Calculated properties

* Mg3Hg4Se2Te5 (R3m), uniaxial strain ∥ [0001]: +1.6%: DFT-HSE06 calculated energy gap 0.52 eV
* ordered Mg0.25Zn0.75Se0.5Te0.5 (P3m1), in the CdZn3Se2Te2 lattice: M06-SX calculated energy gap 1.49 eV
* V-Ag compound VAg2 (Cmcm): DFT (LDA) (remark: not the ground state) calculated energy gap 0.00 eV
* Ni2(TeO3)Cl2 (P21/m): r²SCAN+U+rVV10 calculated energy gap 2.75 eV
* KBiCl6 (P1): DFT-HSE06 calculated energy gap 3.06 eV
* LiTlReCl6 (lithium thallium rhenium chloride) (P-31c): DFT-HSE06 calculated energy gap 2.82 eV
* Ga4SnSb2Te (I-4): DFT-HSE06 calculated energy gap 0.58 eV
* Sr2LiZn2Sb3 (strontium lithium zinc antimonide) (P63/mmc), at 0.5 GPa: PBEsol+D3(BJ) calculated energy gap 0.00 eV